[LDA] Ta₄NbWC₃ (P3m1): unit cell volume (Z = 1) = 119.5 Å³
[r2SCAN+rVV10] SrAg₂IrBr₈ (P2/m): unit cell volume = 336.0 Å³, number of atoms in the cell = 12
[r2SCAN+D3(BJ)-ATM] Mg₂CdTe₃ (Cc): unit cell volume = 810.1 Å³, number of atoms in the cell = 24
[HSE06] MgZn₂Se₂Te (Cm): unit cell volume (Z = 2) = 312.7 Å³
[LDA] AlGaAs2 (Cm): unit cell volume (16 atoms) = 357.6 Å³
[HSE06] ZrRhAl (P-62m): unit cell volume (Z = 3) = 153.0 Å³, volume per atom = 17.00 Å³
[SevenNet-0 (machine-learned potential)] KAlS₂ (Ama2): unit cell volume (Z = 4) = 500.7 Å³, volume per atom = 31.29 Å³
[PET-MAD-S 1.6 (machine-learned potential)] Li₂NCl (P-6m2): unit cell volume (8 atoms) = 103.3 Å³, volume per atom = 12.91 Å³